Calculations on Be4IrIn (#216) with PET-OMAD-S (machine-learned potential) yield a volume of the conventional unit cell of 254.0 Å³, a number of formula units Z of 4 and a volume per atom of 10.58 Å³.
Calculations on La2Mg2In3 (#63) with r²SCAN yield a cell volume (28 atoms) of 786.8 Å³.
Calculations on Cs3Pr2HoSe6 (C2/m) with r2SCAN+rVV10 yield a cell volume V of 807.8 Å³, a number of formula units Z of 2 and a volume per atom of 33.66 Å³.
Calculations on Rb3Ge4 (#81) with r²SCAN yield a volume of the unit cell of 2190 Å³ and a number of atoms in the cell of 56.
Calculations on NaCdCrF6 (#163) with PBE+U yield a unit-cell volume of 248.0 Å³ and a number of atoms in the cell of 18.
Calculations on In2Al2N3As (#35) with LDA yield a cell volume (Z = 2) of 240.5 Å³.
Calculations on GeS2 (#122) with AM05 yield a unit cell volume (Z = 4) of 297.7 Å³ and a volume per atom of 24.81 Å³.
With PBEsol, we obtain for Au5Ag2 (#15) a unit cell volume of 473.5 Å³, a number of formula units Z of 4 and a volume per atom of 16.91 Å³.
Calculations on Ta5Nb3 (P4/mmm) with PBEsol yield a conventional cell volume of 140.7 Å³ and a number of formula units Z of 1.
With OFR2, we obtain for Zn6S5Se (P3m1) a unit-cell volume (Z = 1) of 237.4 Å³ and a volume per atom of 19.78 Å³.
With LDA, we obtain for TiOsIrIn (#216) a cell volume V (16 atoms) of 240.7 Å³.
Calculations on ZnLuGaSe2STe (#1) with r²SCAN yield a conventional cell volume of 190.9 Å³ and a number of atoms in the cell of 7.